Calculated properties

CsI2Na (space group P4/nmm) | PET-MAD-S 1.6 (machine-learned potential) | lowest optical-branch frequency at the BZ center (negative for an imaginary mode) 17.89 cm⁻¹
InRh2Sn3 (space group Fmm2) | PET-OMat-S (machine-learned potential) | lowest optical-branch frequency at the BZ center (negative for an imaginary mode) 84.11 cm⁻¹
Al2AsSb (space group P-4m2) | HSE06 | lowest optical-branch frequency at the BZ center (negative for an imaginary mode) 85.90 cm⁻¹
Sc2InY2N5 (space group C2/m) | r2SCAN | lowest optical-branch frequency at the BZ center (negative for an imaginary mode) 98.88 cm⁻¹ | mean phonon thermal conductivity κ_ph at a temperature of 300 K 6.116 W m⁻¹ K⁻¹ | mean phonon thermal conductivity κ_ph at 300 K, excluding phonon-isotope scattering 6.117 W m⁻¹ K⁻¹